First-principles data

Within r²SCAN+rVV10, Ba2MgAsP (space group Cmc2_1, no. 36) is found to have a field gradient Vzz (Mg) of -1.08 ×10²¹ V/m², a field gradient's asymmetry (Mg) of 0.50, a quadrupole coupling size (Mg) of 5.17 MHz, a highest NQR line (Mg) of 1.49 MHz, a field gradient Vzz (As) of -8.70 ×10²¹ V/m² and a field gradient's asymmetry (As) of 0.95.
Within r2SCAN, Y5TiAs6 (space group C2/m, no. 12) is found to have a field gradient Vzz (Ti) of 0.34 ×10²¹ V/m², a field gradient's asymmetry (Ti) of 0.18, a quadrupole coupling size (Ti) of 2.05 MHz and a highest NQR line (Ti) of 0.438 MHz.
Within r2SCAN, Ti3MnRh2Al3 (space group P-62m, no. 189) is found to have a field gradient Vzz (Ti) of -1.95 ×10²¹ V/m², a field gradient's asymmetry (Ti) of 0.98, a quadrupole coupling size (Ti) of 11.7 MHz, a highest NQR line (Ti) of 2.24 MHz, a field gradient Vzz (Mn) of 2.54 ×10²¹ V/m² and a field gradient's asymmetry (Mn) of 0.00.
La4Mg3Ga (space group P4/mmm) was studied in r2SCAN, where its field gradient Vzz (Ga) equals -3.65 ×10²¹ V/m², its field gradient's asymmetry (Ga) equals 0.00, its quadrupole coupling size (Ga) equals 15.1 MHz and its highest NQR line (Ga) equals 7.54 MHz.
LaAc2NpO8 (space group P2/m, no. 10) was studied in r2SCAN, where its field gradient Vzz (La) equals -20.1 ×10²¹ V/m², its field gradient's asymmetry (La) equals 0.05, its quadrupole coupling size (La) equals 99.9 MHz, its highest NQR line (La) equals 21.4 MHz, its field gradient Vzz (Ac) equals 26.5 ×10²¹ V/m² and its field gradient's asymmetry (Ac) equals 0.81.
K4HgF6 (space group R-3c) was studied in r2SCAN, where its field gradient Vzz (F) equals 6.19 ×10²¹ V/m² and its field gradient's asymmetry (F) equals 0.13.
Within r2SCAN, Y2Co (space group C2/m, no. 12) is found to have a field gradient Vzz (Co) of -3.15 ×10²¹ V/m², a field gradient's asymmetry (Co) of 0.54, a quadrupole coupling size (Co) of 32.0 MHz and a highest NQR line (Co) of 6.64 MHz.
Ni6RhGa (space group C2/m, no. 12) was studied in r2SCAN, where its field gradient Vzz (Rh) equals 1.74 ×10²¹ V/m², its field gradient's asymmetry (Rh) equals 0.61, its field gradient Vzz (Ga) equals -0.26 ×10²¹ V/m², its field gradient's asymmetry (Ga) equals 0.73, its quadrupole coupling size (Ga) equals 1.07 MHz and its highest NQR line (Ga) equals 0.582 MHz.
TiCuSn4 (space group P4/mcc, no. 124) was studied in r2SCAN, where its field gradient Vzz (Ti) equals -1.78 ×10²¹ V/m², its field gradient's asymmetry (Ti) equals 0.00, its quadrupole coupling size (Ti) equals 10.7 MHz, its highest NQR line (Ti) equals 2.28 MHz, its field gradient Vzz (Cu) equals -0.92 ×10²¹ V/m² and its field gradient's asymmetry (Cu) equals 0.00.
HfCoRhCu (space group Pmmm, no. 47) was studied in r2SCAN, where its field gradient Vzz (Hf) equals 3.74 ×10²¹ V/m², its field gradient's asymmetry (Hf) equals 0.16, its quadrupole coupling size (Hf) equals 304 MHz, its highest NQR line (Hf) equals 65.1 MHz, its field gradient Vzz (Co) equals 4.49 ×10²¹ V/m² and its field gradient's asymmetry (Co) equals 0.07.
BaRuZn2Ge (space group P4/mmm, no. 123) was studied in r2SCAN, where its field gradient Vzz (Ba) equals -0.69 ×10²¹ V/m², its field gradient's asymmetry (Ba) equals 0.00, its quadrupole coupling size (Ba) equals 3.92 MHz, its highest NQR line (Ba) equals 1.96 MHz, its field gradient Vzz (Ru) equals 1.16 ×10²¹ V/m² and its field gradient's asymmetry (Ru) equals 0.00.
Within r2SCAN, Y2Al2Ge (space group Cmcm, no. 63) is found to have a field gradient Vzz (Ge) of 4.01 ×10²¹ V/m², a field gradient's asymmetry (Ge) of 0.19, a quadrupole coupling size (Ge) of 19.0 MHz and a highest NQR line (Ge) of 3.16 MHz.
Ba2Cu3GaSn4 (space group P-4m2, no. 115) was studied in r2SCAN, where its field gradient Vzz (Ba) equals -4.36 ×10²¹ V/m², its field gradient's asymmetry (Ba) equals 1, its quadrupole coupling size (Ba) equals 24.9 MHz, its highest NQR line (Ba) equals 14.4 MHz, its field gradient Vzz (Ga) equals -4.21 ×10²¹ V/m² and its field gradient's asymmetry (Ga) equals 0.00.
Within r2SCAN, Mg5PtIn (space group P4/mmm) is found to have a field gradient Vzz (In) of -3.14 ×10²¹ V/m², a field gradient's asymmetry (In) of 0.00, a quadrupole coupling size (In) of 58.6 MHz and a highest NQR line (In) of 9.77 MHz.
YSc2Ru2 (space group P4/mbm, no. 127) was studied in r2SCAN, where its field gradient Vzz (Ru) equals -8.00 ×10²¹ V/m², its field gradient's asymmetry (Ru) equals 0.26, its quadrupole coupling size (Ru) equals 89.0 MHz and its highest NQR line (Ru) equals 26.4 MHz.
Within r2SCAN, LaCo2Cu (space group Pmmn) is found to have a field gradient Vzz (La) of -11.6 ×10²¹ V/m², a field gradient's asymmetry (La) of 0.34, a quadrupole coupling size (La) of 57.9 MHz, a highest NQR line (La) of 12.3 MHz, a field gradient Vzz (Co) of 6.04 ×10²¹ V/m² and a field gradient's asymmetry (Co) of 0.21.